Calculated properties

[r²SCAN + SOC] HfMo3Fe8 in P3m1, no. 156: magnetization due to electron spin = 1.49 T
[DFT (r2SCAN)] TaWB2 in Pmc21, no. 26: mean ε2 over 800–2500 nm (interband only, no Drude term) = 44
[hybrid DFT (HSE06)] Pb3(AsO4)2 in P21/c, no. 14: theoretical smallest valence-to-conduction band separation at the same k-point = 4.74 eV, theoretical density = 7.23 g/cm^3, decomposition energy (negative if stable) = 14 meV/atom; vs measured: density 7.8 g/cm³
[DFT (r2SCAN)] ZrPdZn4 in P6/mmm, no. 191: ρλ figure of merit along the worst transport axis = 19.2 ×10⁻¹⁶ Ω m²
[hybrid DFT (HSE06)] GaN, Mg substituting for Ga: (0/-) defect level above the top of the valence band = 0.13 eV, (0/-) defect level below the bottom of the conduction band = 3.07 eV; vs measured: GaN (P63mc): defect level above the valence band 200 meV (for Mg, acceptor, approximate), defect level below the conduction band 0.597 eV (for Mg, trap from generic Mg-related defect, not the shallow acceptor)
[DFT (r2SCAN)] Ca4Al6O12Te in I-43m, no. 217: energy above hull (E_hull) = 0.0 meV/atom, E_coh per atom = 6.09 eV/atom, theoretical density = 2.77 g/cm^3, ΔH_f (incl. SOC) = -3.209 eV/atom
[r²SCAN+rVV10 with HSE06 band edges] MgWO4(110) deposited on CuBSe2(110): valence-band offset (MgWO4 minus CuBSe2) = -3.53 eV, conduction-band offset (MgWO4 minus CuBSe2) = -1.06 eV
[hybrid DFT (HSE06)] diamond cubic Si in Fd-3m, Al on Si's site next to interstitial Cr: binding energy of the complex (Al_Si⁻ + Cr_i⁺ + h⁺ ⇌ (Al_Si-Cr_i)⁺, energy cost of separating the pair) = 0.90 eV, binding energy of the complex (Al_Si⁻ + Cr_i⁺ ⇌ (Al_Si-Cr_i)⁰, energy cost of separating the pair) = 0.63 eV